DFT results

Na2O5Te2 (C2/c) by r2SCAN meta-GGA → unit cell volume (Z = 8) 1094 Å³, volume per atom 15.19 Å³
Ni2SnSb (P-6m2) by MS1 → unit cell volume (4 atoms) 66.79 Å³, volume per atom 16.70 Å³
Ir2O7Si (P1) by r²SCAN+rVV10 → unit cell volume 897.6 Å³, number of formula units Z 8, volume per atom 11.22 Å³
O6PbSrTi2 (Fm-3m) by r2SCAN meta-GGA → unit cell volume 484.5 Å³, number of formula units Z 4
CdHg6Se4Te8Zn5 (Fmm2) by DFT (PBEsol) → unit cell volume 2845 Å³, number of formula units Z 4
B2S2Ti3 (P-6m2) by DFT (PBE) → unit cell volume (7 atoms) 83.86 Å³
AlAsBi3Ga2In (Cm) by DFT (PBEsol) → unit cell volume 491.9 Å³, number of atoms in the cell 16
MnO4Sn (P2/c) by r²SCAN+U → unit cell volume (12 atoms) 125.6 Å³
GeS (R3m) by DFT (PBE) → unit cell volume (hexagonal axes, Z = 3) 124.9 Å³, volume per atom 20.82 Å³
As3Ga2In (C222) by DFT (PBEsol) → unit cell volume 587.0 Å³, number of atoms in the cell 24
Ni3Pt (R-3m) by PET-OMat-S (machine-learned potential) → unit cell volume (hexagonal axes) 147.6 Å³, number of formula units Z 3
Ga15N16Sc (P3m1) by r²SCANh → unit cell volume 367.0 Å³, number of formula units Z 1
AsC2V4Zn (P-6m2) by PET-OMat-S (machine-learned potential) → unit cell volume 96.46 Å³, number of atoms in the cell 8, volume per atom 12.06 Å³
BiInSe3 (R3m) by HSE06+D3 → unit cell volume (hexagonal axes) 409.9 Å³, number of formula units Z 3
Ca6Cl2HN3 (P-3m1) by r2SCAN meta-GGA → unit cell volume 215.3 Å³, number of formula units Z 1
BaCd (Pm-3m) by DFT (PBE) → unit cell volume 77.30 Å³, number of formula units Z 1